Calculated properties

According to rMS-RPBEl, vanadium diboride [#166] has a cell volume V (hexagonal axes) of 150.8 Å³ and a number of atoms in the cell of 18.
At the BEEF-vdW level, AlPtNb<sub>6</sub> [#200] shows a cell volume of 140.2 Å³, a number of formula units Z of 1 and a volume per atom of 17.52 Å³.